Calculated properties

We ran r2SCAN+rVV10 on La5 Sb4 Te3 (I4/mmm) and found that its unit cell volume is 796.1 Å³ and its number of formula units Z is 2.
We ran DFT (PBEsol) on O4 Rh1 Ta1 (Cmmm) and found that its volume of the unit cell is 132.3 Å³ and its number of formula units Z is 2.
When cubic spinel zinc orthosilicate is calculated with DFT (PBEsol), the cell volume (Z = 8) is 540.9 Å³.
We ran TM on Cu2 Ge1 S4 Sr1 (I-42m) and found that its volume of the unit cell (16 atoms) is 315.6 Å³.